DFT (r2SCAN) predicts that LiTi3N4 (Pm-3m) has an atomic volume of 9.1 A^3/atom.